DFT results

Q: What does r²SCAN give for tetragonal Rb$_2$KMgF$_6$ (space group I4/m, tetragonal)?
A: The E above hull is 83 meV/atom, the cohesive energy is 3.83 eV per atom, the DOS at the Fermi level is 1.27 per eV per atom, the bare Sommerfeld coefficient is 29.9 mJ/(mol K²) and the theoretical density is 3.30 g/cc.

Task: estimate the r²SCAN result for hexagonal MgAgAu$_6$ (space group P$\bar{6}$m2, hexagonal).
Answer: E above hull 12 meV/atom, cohesive energy 3.36 eV per atom, DOS at the Fermi level 0.32 per eV per atom, bare Sommerfeld coefficient 6.00 mJ/(mol K²), theoretical density 15.68 g/cc and SOC-corrected formation energy -0.225 eV per atom

Task: estimate the r²SCAN result for hexagonal LaRu$_3$B$_2$ (space group P6/mmm, hexagonal).
Answer: E above hull 50 meV/atom, cohesive energy 6.31 eV per atom, DOS at the Fermi level 0.62 per eV per atom, bare Sommerfeld coefficient 8.70 mJ/(mol K²) and theoretical density 9.46 g/cc

Q: What does r²SCAN give for tetragonal ScMnNiGe$_2$ (space group I$\bar{4}$m2, tetragonal)?
A: The E above hull is 53 meV/atom, the cohesive energy is 4.46 eV per atom, the DOS at the Fermi level is 0.38 per eV per atom, the bare Sommerfeld coefficient is 4.45 mJ/(mol K²) and the theoretical density is 6.40 g/cc.

Q: What does r²SCAN give for tetragonal CaTi$_2$Pt$_2$ (space group I4/mmm, tetragonal)?
A: The E above hull is 7 meV/atom, the cohesive energy is 5.46 eV per atom, the DOS at the Fermi level is 0.53 per eV per atom, the bare Sommerfeld coefficient is 6.25 mJ/(mol K²), the theoretical density is 8.70 g/cc and the SOC-corrected formation energy is -0.893 eV per atom.

Task: estimate the r²SCAN result for tetragonal Ca$_2$RhIr$_3$Sb$_4$ (space group P$\bar{4}$m2, tetragonal).
Answer: E above hull 60 meV/atom, cohesive energy 4.72 eV per atom, DOS at the Fermi level 0.41 per eV per atom, bare Sommerfeld coefficient 9.7 mJ/(mol K²), theoretical density 9.68 g/cc and SOC-corrected formation energy -0.585 eV per atom

Task: estimate the r²SCAN result for monoclinic La$_2$Fe$_2$Si$_2$C (space group C2/m, monoclinic).
Answer: E above hull 0.0 meV/atom, cohesive energy 5.39 eV per atom, DOS at the Fermi level 0.23 per eV per atom, bare Sommerfeld coefficient 3.85 mJ/(mol K²) and theoretical density 5.92 g/cc

Q: What does r²SCAN give for monoclinic La$_{11}$Pd$_4$Ge$_6$ (space group C2/m, monoclinic)?
A: The E above hull is 42 meV/atom, the cohesive energy is 4.84 eV per atom, the DOS at the Fermi level is 0.54 per eV per atom, the bare Sommerfeld coefficient is 26.7 mJ/(mol K²) and the theoretical density is 6.81 g/cc.

Q: What does r²SCAN give for orthorhombic FeGeAsO (space group Pmc2$_1$, orthorhombic)?
A: The E above hull is 336 meV/atom, the cohesive energy is 3.99 eV per atom, the DOS at the Fermi level is 0.04 per eV per atom, the bare Sommerfeld coefficient is 0.40 mJ/(mol K²) and the theoretical density is 5.10 g/cc.

Task: estimate the r²SCAN result for WMoRuRh (space group Pmmm).
Answer: E above hull 82 meV/atom, cohesive energy 6.39 eV per atom, DOS at the Fermi level 0.69 per eV per atom, bare Sommerfeld coefficient 6.52 mJ/(mol K²), theoretical density 13.76 g/cc and SOC-corrected formation energy -0.051 eV per atom

Q: What does r²SCAN give for Nb3MoGa (space group Imma)?
A: The E above hull is 105 meV/atom, the cohesive energy is 5.73 eV per atom, the DOS at the Fermi level is 0.57 per eV per atom, the bare Sommerfeld coefficient is 6.75 mJ/(mol K²) and the theoretical density is 8.76 g/cc.

Task: estimate the r²SCAN result for Nd2Ni2Cd (space group P4/mbm).
Answer: E above hull 21 meV/atom, DOS at the Fermi level 0.63 per eV per atom, bare Sommerfeld coefficient 7.40 mJ/(mol K²) and theoretical density 8.06 g/cc

Task: estimate the r²SCAN result for orthorhombic BaPd$_2$Ga$_5$ (space group Immm, orthorhombic).
Answer: E above hull 36 meV/atom, cohesive energy 3.62 eV per atom, DOS at the Fermi level 0.29 per eV per atom, bare Sommerfeld coefficient 5.52 mJ/(mol K²) and theoretical density 7.34 g/cc

Q: What does r²SCAN give for cubic YMgCuAg (space group F$\bar{4}$3m, cubic)?
A: The E above hull is 50 meV/atom, the cohesive energy is 3.36 eV per atom, the DOS at the Fermi level is 0.67 per eV per atom, the bare Sommerfeld coefficient is 6.32 mJ/(mol K²) and the theoretical density is 6.00 g/cc.

Q: What does r²SCAN give for orthorhombic Y$_3$NiAl$_2$ (space group Pnma, orthorhombic)?
A: The E above hull is 55 meV/atom, the cohesive energy is 4.45 eV per atom, the DOS at the Fermi level is 0.73 per eV per atom, the bare Sommerfeld coefficient is 10.38 mJ/(mol K²) and the theoretical density is 4.42 g/cc.

Q: What does r²SCAN give for rhombohedral LaNiPdGa (space group R3m, rhombohedral)?
A: The E above hull is 51 meV/atom, the cohesive energy is 4.54 eV per atom, the DOS at the Fermi level is 0.63 per eV per atom, the bare Sommerfeld coefficient is 5.96 mJ/(mol K²) and the theoretical density is 7.95 g/cc.